Calculated properties

Se1 Te2 Y3 (P-3m1, no. 164), start: r²SCAN by G0W0 from r2SCAN → hot-electron lifetime at 2 eV (G0W0) 3.4 fs, inelastic mean free path (IMFP) of 2 eV electrons from G₀W₀ 1.3 nm, inelastic lifetime τ of 2 eV holes in the G0W0 approximation 2.7 fs, hole λ_inel (2 eV, G₀W₀) 1.5 nm, inelastic mean free path (IMFP) of 5 eV electrons from G₀W₀ 0.6 nm
L10 CuAu (P4/mmm) by G0W0 from r2SCAN → hot-electron lifetime at 2 eV (G0W0) 17.2 fs, inelastic mean free path (IMFP) of 2 eV electrons from G₀W₀ 26.8 nm, inelastic mean free path (IMFP) of 5 eV electrons from G₀W₀ 4.6 nm, inelastic lifetime τ of 2 eV holes in the G0W0 approximation 15.2 fs, hole λ_inel (2 eV, G₀W₀) 3.2 nm
Ca4 Cu3 Ga1 (Pmm2, no. 25) by G0W0 from r2SCAN → hot-electron lifetime at 2 eV (G0W0) 3.9 fs, inelastic mean free path (IMFP) of 2 eV electrons from G₀W₀ 1.6 nm, inelastic mean free path (IMFP) of 5 eV electrons from G₀W₀ 0.29 nm, inelastic lifetime τ of 2 eV holes in the G0W0 approximation 5.5 fs, hole λ_inel (2 eV, G₀W₀) 1.5 nm